Simulation summary

When SnAs2Po4 in R-3m, #166 is calculated with r2SCAN+rVV10, the plasmonic quality −ε1/ε2 at 633 nm is 1.7, the sunlight absorbed by an opaque piece is 16 %, the daylight through a 10 nm film is 14 %, the width of hyperbolic range is 0.00 eV and the mean interband ε2 from 800 to 2500 nm is 134.

When NiZr2S4 in Fd-3m, #227 is calculated with DFT-r2SCAN, the plasmonic quality −ε1/ε2 at 633 nm is 0.14, the sunlight absorbed by an opaque piece is 56 %, the daylight through a 10 nm film is 57 % and the mean interband ε2 from 800 to 2500 nm is 25.